Calculated properties

hexagonal Ni-Fe compound Ni₃Fe in P6₃/mmc, No. 194
functional: GGA-PBEsol
net magnetic moment: 4.61 μB per formula unit

karrooite (Ti₂MgO₅) in Cmcm, No. 63
functional: r²SCAN
net magnetic moment: 0.00 μB per formula unit

hexagonal InDyO₃
functional: r2SCAN+rVV10
remark: 4f moments left out
net magnetic moment: 0.00 μB per formula unit

Li2CoTiO4 in P2/m
functional: GGA-PBEsol
remark: other calculations of this phase find no net moment
net magnetic moment: 0.99 μB per formula unit